Simulation summary

PuO2(SO4) (P21/c) by r²SCAN+U → energy above hull 0.0 meV/atom, density 4.71 g/cm³
tetragonal MgGaAlS$_4$ (I$\bar{4}$, No. 82), n-type carriers by r²SCAN with spin–orbit coupling → highest power factor over relaxation time (300 K) 11 ×10¹⁰ W/(m K² s), highest power factor over relaxation time (600 K) 34 ×10¹⁰ W/(m K² s), highest power factor over relaxation time (900 K) 58 ×10¹⁰ W/(m K² s)
ε-Bi2O3 (Pccn), Pb on Bi's site by HSE → transition level above valence band (+1/-1) 0.89 eV, transition level below conduction band (+1/-1) 2.39 eV
orthorhombic ScHf$_2$Ni$_4$Ge$_4$ (Immm, No. 71) by r²SCAN → bulk modulus 161 GPa
monoclinic Ta$_2$CrMn$_8$Al (Cm, No. 8) by r²SCAN (remark: metallic, and in good metals electrons carry most of the heat) → bulk over shear modulus 0.96, longitudinal sound speed 4.79 km/s, transverse sound speed 3.16 km/s, mean sound speed 3.46 km/s, Debye temperature 428 K, minimum lattice thermal conductivity 1.1 W/(m K)
triclinic Mg$_2$Fe$_3$Si$_3$N$_8$ (P1, No. 1) by r²SCAN → density 3.97 g/cm³, energy above competing phases 71 meV/atom, cohesive energy 5.21 eV/atom, states at Fermi level 0.33 per eV per atom
InSb$_2$Se, two-dimensional (2D) nanosheet, bilayer, 180° twist, Sb on top of Se by r²SCAN+D4 (remark: doubtful) → binding energy of the two layers 0.259 J/m²
rhombohedral NaLuO$_2$ (R$\bar{3}$m, No. 166) by HSE → theoretical band gap 5.59 eV
Sn(100) on ζ-Fe2N-type W$_2$C(111) by r²SCAN+rVV10 → work of separation 2.37 J/m², work of adhesion (at most twice the metal's surface energy) 1.19 J/m², contact angle 0 degrees, spacing 1.59 Å
monoclinic Gd2O3 (C2/m), (20-1) surface, ending in O over O and 2 Gd, from the bulk band edges by HSE → surface electron affinity 1.69 eV; vs lab value: Gd2O3 (Ia-3): surface electron affinity = 2.5 eV
tetragonal HfZr$_2$Ni$_4$Bi$_4$ (I$\bar{4}$2m, No. 121) by r²SCAN → nearest neighbours (Hf–Ni) 2.59 Å, nearest neighbours (Zr–Ni) 2.64 Å, nearest neighbours (Ni–Bi) 2.65 Å
monoclinic In$_3$Te$_4$ (C2/m, No. 12) by r²SCAN+rVV10 → states at Fermi level with spin-orbit coupling 0.23 per eV per atom